* Pd3Mg2In in P-3m1: HSEsol (remark: doubtful: it includes the strain energy of another functional's geometry) energy of mixing from PdIn and PdMg in the Pm-3m structure -44.61 meV/atom